Calculated properties

Task: estimate the DFT (r2SCAN) result for Sc₄InSnC₂ (P-6m2).
Answer: small-sphere absorption in water over the 400–700 nm range 20 μm²/μm³ and small-sphere absorption in water over the 700–1350 nm range 5.4 μm²/μm³

Q: What does r²SCAN+U give for Sr4Fe3O10 (P-1)?
A: The electron DOS effective mass is 1.4 m0, the electron effective density of states (Nc) at 300 K is 4.2e+19 cm^-3, the energy separation to the next conduction band of the same spin is 0.06 eV, the opposite-spin CB edge relative to the overall CB minimum is 0.81 eV, the hole effective mass is 1.3 m0 and the m*_DOS,h is 2.3 m0.

Task: estimate the DFT (r2SCAN) result for Hf₂TiAl (P4/mmm).
Answer: plasma energy ħω_p 2.92 eV, Fermi velocity v_F (rms) 2.77 ×10⁵ m/s, electrical resistivity times electron MFP 17.3 ×10⁻¹⁶ Ω m², ω_p,min 2.78 eV, largest principal value of ω_p 2.99 eV and ρλ along the most favorable axis 16.8 ×10⁻¹⁶ Ω m²

Q: What does r²SCAN with HSE06 band edges give for P on Cr's site in SrCrO4 (I41/a) (remark: further charges may be stable)?
A: The FWHM at 300 K of the luminescence from electron capture by a centre of charge 0 is 0.68 eV.